With DFT (r2SCAN), we obtain for FrCrN2 in Fd-3m a Fermi-level DOS including spin-orbit effects of 0.25 per eV per atom.
With DFT (r2SCAN), we obtain for Rh2PtB2 in Cc a Fermi-level DOS including spin-orbit effects of 0.30 per eV per atom and a cohesive energy with SOC of 5.91 eV/atom.